Calculated properties

HSE06 hybrid DFT predicts that In2Al2PSbAs2 in Pm has a mean distance from As to its 4 nearest neighbours of 2.566 Å and a mean distance from Sb to its 4 nearest neighbours of 2.694 Å.